Simulation summary

compound  symmetry  theory  melting temperature from a universal interatomic potential [K]  heat of fusion by a universal potential [kJ/mol]  ΔV/V on melting (uMLIP) [%]
Zr7Pt10  Cmce  PET-MAD, by thermodynamic integration  1817  320  4.2
CoFe₃  P4/mmm, #123  PET-OMat, by thermodynamic integration  1349  76.8  3.8
AuNi₄Sc  F4̄3m, #216  PET-OMat, by thermodynamic integration  1391  137.4  6.7
ScPt2Ga4  R-3m  PET-MAD, by thermodynamic integration  1071  115.5  5.8
Au₄Li₁₅  I4̄3d, #220  PET-MAD, by thermodynamic integration  581  104  5.1
Ga₈Cu₃Mg₃  Immm, #71  PET-MAD, by thermodynamic integration  536  108  3.6
CoTa₃B₅  P6̄2m, #189  PET-OMat, by thermodynamic integration  2066  261.9  6.1
Al₂Tb₃Li  P3̄m1, #164  PET-OMat, by thermodynamic integration  910  66.6  3.5